DFT results

| Compound | Space group | Method | Remark | Result |
|---|---|---|---|---|
| Zn2Au2SrMg | P-3m1, trigonal | revTPSS | - | unit cell volume (6 atoms) 123.2 Å³ |
| Zr4Hf4N | P3m1, trigonal | DFT-PBE | - | unit cell volume (9 atoms) 187.7 Å³ |
| β-GaO(OH) | Pmn21 | r2SCAN+rVV10 | - | unit cell volume (Z = 2) 62.40 Å³ |
| KBrF2 | R-3m, rhombohedral | AM05 | - | unit cell volume (hexagonal axes, 12 atoms) 300.2 Å³; volume per atom 25.01 Å³ |
| CoTaHf | Ima2, orthorhombic | DFT-r2SCAN | - | unit cell volume (12 atoms) 196.0 Å³; volume per atom 16.33 Å³ |
| β-NiMn | - | DFT-PBE | not the ground state | unit cell volume (2 atoms) 24.33 Å³; volume per atom 12.17 Å³ |
| IrPd2Se6 | C2/m, monoclinic | r2SCAN+rVV10 | - | unit cell volume (Z = 2) 358.7 Å³ |
| B5NP2As2 | R3m, rhombohedral | CHGNet 0.3.0 (machine-learned potential) | - | unit cell volume (hexagonal axes, Z = 3) 345.3 Å³ |
| SrCaZn2 | Pmc21 | DFT-r2SCAN | - | unit cell volume 231.9 Å³; number of formula units Z 2 |
| VNa4O4F | P21, monoclinic | DFT-PBE | - | unit cell volume (20 atoms) 312.0 Å³ |
| CsIF6 | R-3 | DFT-PBEsol | - | unit cell volume (hexagonal axes) 471.5 Å³; number of formula units Z 3; volume per atom 19.65 Å³ |
| Hf4N4AtBr3 | Fmm2, orthorhombic | PET-MAD-S 1.6+D3(BJ) (machine-learned potential) | - | unit cell volume (48 atoms) 1068 Å³ |
| Al2NiPt | P4/mmm, tetragonal | SevenNet-l3i5 (machine-learned potential) | - | unit cell volume 53.74 Å³; number of atoms in the cell 4 |
| calcium perrhenate | P-3m1, trigonal | DFT-HSE06 | - | unit cell volume 225.6 Å³; number of atoms in the cell 11 |
| GaCuAsCl | I212121, orthorhombic | PET-OMat-S (machine-learned potential) | - | unit cell volume (Z = 4) 367.5 Å³; volume per atom 22.97 Å³ |
| LiBGeO4 | I-4, tetragonal | WC | - | unit cell volume (Z = 2) 141.9 Å³ |
| Mg2SbI | P-3m1, trigonal | r2SCAN+rVV10 | - | unit cell volume (Z = 2) 237.7 Å³ |
| In2MgSeSTe2 | Cm, monoclinic | MACE-MPA-0+D3(BJ) (machine-learned potential) | - | unit cell volume 432.8 Å³; number of formula units Z 2 |
| Y4As3N | Pm-3m, cubic | DFT-HSE06 | - | unit cell volume 178.3 Å³; number of formula units Z 1 |
| Ba2PtO3 | Imm2 | DFT-r2SCAN | - | unit cell volume 212.0 Å³; number of formula units Z 2 |
| MgB2H6 | P1, triclinic | DFT-r2SCAN | - | unit cell volume (36 atoms) 517.7 Å³; volume per atom 14.38 Å³ |
| ZnCo2Mn | R-3m, rhombohedral | DFT-r2SCAN | not the ground state; doubtful | unit cell volume (hexagonal axes, Z = 3) 141.4 Å³ |
| InAgPdHf | F-43m, cubic | DFT-HSE06 | - | unit cell volume (16 atoms) 292.6 Å³; volume per atom 18.29 Å³ |
| Zn3CdO4 | Cm, monoclinic | PET-OMat-S (machine-learned potential) | - | unit cell volume 430.6 Å³; number of formula units Z 4; volume per atom 13.46 Å³ |